{"formula": "alpha-CaH2", "xc": "PBE0", "computed min. direct gap [eV]": 5.60}
{"formula": "monoclinic CsZnBr3", "sg": "C2/m, no. 12", "xc": "HSE06", "computed min. direct gap [eV]": 4.97, "computed band gap with SOC [eV]": 4.86, "computed SOC-corrected minimum direct gap [eV]": 4.86}
{"formula": "orthorhombic Ca2Fe2O5", "sg": "Pnma, no. 62", "xc": "HSE06", "computed min. direct gap [eV]": 3.35}
{"formula": "orthorhombic Cr2PaIO8", "sg": "Cmmm, no. 65", "xc": "r2SCAN", "computed min. direct gap [eV]": 2.07, "computed band gap with SOC [eV]": 1.56}
{"formula": "monoclinic CoMn(PO4)2", "sg": "P21/m, no. 11", "xc": "HSE06", "computed min. direct gap [eV]": 2.23}
{"formula": "SiS2", "sg": "I-4", "xc": "HSE06", "computed min. direct gap [eV]": 3.87, "density ρ [g/cm^3]": 1.83, "energy above the convex hull of competing phases [meV atom⁻¹]": 28, "measured": "SiS2 (Ibam): density 2020 kg/m³ (298 K)"}
{"formula": "monoclinic CsAgBeF4", "sg": "P21/m, no. 11", "xc": "HSE06", "computed min. direct gap [eV]": 5.05, "computed band gap with SOC [eV]": 4.60}
{"formula": "rhombohedral TeSe2", "sg": "R-3m, no. 166", "xc": "HSE06", "computed min. direct gap [eV]": 0.43, "computed band gap with SOC [eV]": 0.25, "computed SOC-corrected minimum direct gap [eV]": 0.25}
{"formula": "HfNF", "sg": "P21/c", "xc": "r2SCAN", "computed min. direct gap [eV]": 3.37, "computed band gap with SOC [eV]": 2.92}
{"formula": "paraelectric SbSI", "xc": "HSE06", "computed min. direct gap [eV]": 2.51, "measured": "smallest direct gap 1.88 eV (paraelectric, along c, 298 K, E parallel to c, absorption edge)"}
{"formula": "tetragonal FeIn2O4", "sg": "I41/amd, no. 141", "xc": "HSE06", "computed min. direct gap [eV]": 1.09}
{"formula": "orthorhombic TiOF2", "sg": "C2221, no. 20", "xc": "r²SCAN+rVV10", "computed min. direct gap [eV]": 3.85}
{"formula": "Li8NpO6", "sg": "R-3", "xc": "HSE06", "computed min. direct gap [eV]": 3.77}
{"formula": "triclinic C2H14F4N2O2V", "sg": "P-1, no. 2", "xc": "HSE06", "computed min. direct gap [eV]": 4.44}
{"formula": "orthorhombic ZrGeTe4", "sg": "Cmc21, no. 36", "case": "lattice parameters and atomic positions from r2SCAN+rVV10", "xc": "evGW0", "computed min. direct gap [eV]": 0.96}
{"formula": "rhombohedral Mg3Al2Se6", "sg": "R3, no. 146", "xc": "HSE06", "computed min. direct gap [eV]": 3.19, "computed band gap with SOC [eV]": 3.13}
{"formula": "monoclinic Sn3WO6", "sg": "C2/c, no. 15", "xc": "r²SCAN+rVV10", "computed min. direct gap [eV]": 2.09, "computed band gap with SOC [eV]": 2.07}
{"formula": "orthorhombic CuHgInTe3", "sg": "C2221, no. 20", "xc": "HSE06", "computed min. direct gap [eV]": 0.65, "density ρ [g/cm^3]": 6.56, "energy above the convex hull of competing phases [meV atom⁻¹]": 2}
{"formula": "tetragonal AgAlGeTe4", "sg": "I-4, no. 82", "xc": "HSE06", "computed min. direct gap [eV]": 1.80, "computed band gap with SOC [eV]": 1.02, "density ρ [g/cm^3]": 5.37, "energy above the convex hull of competing phases [meV atom⁻¹]": 1}
{"formula": "trigonal Yb2O2S", "sg": "P-3m1, no. 164", "xc": "HSE06", "computed min. direct gap [eV]": 3.11}
{"formula": "orthorhombic BaAl2Se2S2", "sg": "Cccm, no. 66", "xc": "HSE06", "computed min. direct gap [eV]": 4.33, "computed band gap with SOC [eV]": 4.29}
{"formula": "brownmillerite Sr2In2O5", "sg": "Ima2", "xc": "r²SCANh", "computed min. direct gap [eV]": 2.21, "computed band gap with SOC [eV]": 2.21, "density ρ [g/cm^3]": 5.78, "energy above the convex hull of competing phases [meV atom⁻¹]": 45}
{"formula": "rhombohedral TlSc(BO3)2", "sg": "R-3, no. 148", "xc": "r2SCAN", "computed min. direct gap [eV]": 3.40, "computed band gap with SOC [eV]": 2.91}
{"formula": "tetragonal Ca2IrH5", "sg": "I4mm, no. 107", "xc": "HSE06", "computed min. direct gap [eV]": 1.60, "computed band gap with SOC [eV]": 1.61, "computed SOC-corrected minimum direct gap [eV]": 1.61}